First-principles data

When KH3S2 (Cmc21, no. 36) is calculated with r²SCAN+rVV10, the volume of the unit cell is 403.4 Å³ and the number of atoms in the cell is 24.

When MgB2C2 (P-3m1, no. 164) is calculated with r2SCAN, the volume of the unit cell is 36.85 Å³ and the number of atoms in the cell is 5.